Calculated properties

PuPtH6 (R-3m) by r2SCAN → energy above hull 0.0 meV/atom, cohesive energy 3.24 eV/atom, states at Fermi level 0.24 per eV per atom, unenhanced Sommerfeld coefficient 4.48 mJ/(mol K²), density 9.85 g/cm³, formation energy with spin-orbit coupling -0.346 eV/atom
Sn$_2$Ag$_2$Mg$_2$Sr (#166) by r2SCAN → energy above hull 8 meV/atom, cohesive energy 2.88 eV/atom, states at Fermi level 0.23 per eV per atom, unenhanced Sommerfeld coefficient 3.85 mJ/(mol K²), density 5.75 g/cm³, formation energy with spin-orbit coupling -0.387 eV/atom
AlInBAs3 (#31) by PBEsol → lowest optical phonon at the zone centre (negative if imaginary) 45.21 cm⁻¹, mean linear thermal expansion coefficient at 300 K 4.514 10⁻⁶/K, mean Grüneisen parameter at 300 K 0.594, heat capacity at constant pressure at 300 K 130.32 J/(mol K), entropy at 298.15 K 172.50 J/(mol K)
Zn$_4$RuLu (#216) by PBEsol+DMFT → electronic heat capacity coefficient γ 12.612 mJ/(mol K²)
Al$_2$Rh$_3$W (#123) by r2SCAN → energy above hull 44 meV/atom, cohesive energy 6.04 eV/atom, states at Fermi level 0.26 per eV per atom, unenhanced Sommerfeld coefficient 3.66 mJ/(mol K²), density 11.1 g/cm³, formation energy with spin-orbit coupling -0.792 eV/atom
W$_2$TiTa (#123) by PBEsol+DMFT → electronic heat capacity coefficient γ 12.036 mJ/(mol K²)
GaIrRh$_2$Y$_4$ (#123) by r2SCAN → energy above hull 86 meV/atom, cohesive energy 5.46 eV/atom, states at Fermi level 0.54 per eV per atom, unenhanced Sommerfeld coefficient 10.16 mJ/(mol K²), density 8.27 g/cm³, formation energy with spin-orbit coupling -0.785 eV/atom
PtRu (#129) by PBEsol+DMFT → electronic heat capacity coefficient γ 4.724 mJ/(mol K²)
NiSmSi (#109) by PBEsol+DMFT → electronic heat capacity coefficient γ 6.012 mJ/(mol K²)
Zr$_2$Ac$_5$O$_{12}$ (#12) by r2SCAN → energy above hull 50 meV/atom, cohesive energy 6.89 eV/atom, states at Fermi level 0.42 per eV per atom, unenhanced Sommerfeld coefficient 18.8 mJ/(mol K²), density 7.56 g/cm³, formation energy with spin-orbit coupling -3.570 eV/atom
Ag4HgF12 (Immm) by r2SCAN → energy above hull 39 meV/atom, cohesive energy 2.60 eV/atom, states at Fermi level 0.12 per eV per atom, unenhanced Sommerfeld coefficient 4.9 mJ/(mol K²), density 5.18 g/cm³, formation energy with spin-orbit coupling -1.282 eV/atom
hafnium carbodiimide (Hf(CN2)2) (#60) by r2SCAN → isochoric heat capacity (50 K) 22.4 J/(mol K), isochoric heat capacity (100 K) 52.5 J/(mol K), isochoric heat capacity (200 K) 91.0 J/(mol K), isochoric heat capacity (298 K) 112.0 J/(mol K), isochoric heat capacity (600 K) 141.4 J/(mol K), isochoric heat capacity (1000 K) 157.5 J/(mol K)